Mn₂Pt₃Al in No. 99 was studied in DFT-PBEsol, where its unit cell volume equals 86.94 Å³, its number of formula units Z equals 1 and its volume per atom equals 14.49 Å³.
Within PET-OMat-S (machine-learned potential), ZrSi5C5Sn in P3m1 is found to have a unit cell volume of 158.9 Å³ and a number of formula units Z of 1.
Sr3CaCu in P21/m was studied in DFT (r2SCAN), where its cell volume V equals 435.4 Å³ and its number of formula units Z equals 2.
Within DFT (LDA), Cs₃RbPd₂Te₄ in No. 5 is found to have a unit cell volume of 697.4 Å³ and a number of formula units Z of 2.